* Na₂SrThBr₈ in P2/m, monoclinic: r2SCAN+rVV10 formation energy from the elements -1.96 eV per atom
* Rb₂ZnPt₂O₆ in C2/m, monoclinic: r²SCAN effective mass of electrons 1.70 m_0
* rock-salt SrSe in Fm-3m, -1.2% biaxial strain in the (001) plane: r²SCAN mass density 4.566 g cm⁻³, mean nearest-neighbour distance 3.101 Å, minimum first-shell distance around Se 3.101 Å, maximum first-shell bond length around selenium 3.150 Å, out-of-plane strain ε⊥ for the (001) orientation 0.360 % [measured: unstrained SrSe (Fm-3m): density = 4.54 g/cm³]
* Pb₂ZrTiO₆ in Pmm2, orthorhombic: MACE-MPA-0 (machine-learned potential) (remark: doubtful: it relaxed to a cell whose proportions differ from the given one's by over 8%) G_VRH 24.03 GPa, isotropic Young's modulus in the Voigt–Reuss–Hill (VRH) scheme 64.03 GPa, Poisson's ratio (Hill) 0.332, polycrystalline longitudinal sound velocity 3.614 km/s, polycrystalline shear wave velocity 1.812 km/s, Debye temperature from elastic wave velocities 246.8 K [measured: PbZr0.5Ti0.5O3 (alloy): shear modulus = 30 GPa (ceramic, sample possibly porous)]